First-principles data

When Cs$_2$NaCrO$_4$ (P2$_1$) is calculated with r2SCAN+U, the site-projected magnetic moment of Cr is 0.77 Bohr magnetons.